1. NiCu (space group P63/mmc): DFT-r2SCAN log moment slope with log volume 2.71, hydrostatic bulk modulus 192 GPa
2. Nb6MnAl (space group Pm-3): DFT-r2SCAN log moment slope with log volume 1.83, hydrostatic bulk modulus 159 GPa
3. tetragonal MgTiZn (space group P4/nmm, tetragonal): DFT-r2SCAN log moment slope with log volume 3.70, hydrostatic bulk modulus 63.3 GPa
4. tetragonal Mn<sub>4</sub>Si<sub>2</sub>Zr (space group P4<sub>2</sub>/mnm, tetragonal): DFT-r2SCAN log moment slope with log volume 1.48, hydrostatic bulk modulus 110 GPa
5. Ti6Ir5Pd (space group C2/m): DFT-r2SCAN log moment slope with log volume 0.63, hydrostatic bulk modulus 227 GPa
6. orthorhombic FeO<sub>7</sub>RuY<sub>2</sub> (space group Imma, orthorhombic): r2SCAN+U log moment slope with log volume 0.30, hydrostatic bulk modulus 190 GPa
7. orthorhombic MoO<sub>15</sub>Sr<sub>5</sub>Ti<sub>4</sub> (space group Cmmm, orthorhombic): r2SCAN+U log moment slope with log volume 0.52, hydrostatic bulk modulus 187 GPa
8. Zr2ZnAl3 (space group P63/mmc): DFT-r2SCAN log moment slope with log volume 11.1